Computed values

Formula  Space group  Case  Theory  r²SCAN+U emission energy Eem of Mn²⁺ [eV]
forsterite (Mg2SiO4)  -  ion: Mn2+  r2SCAN+U, scaled to measurement  1.89
MgZn4S5  Pmn2_1  ion: Mn2+  r2SCAN+U, scaled to measurement  1.79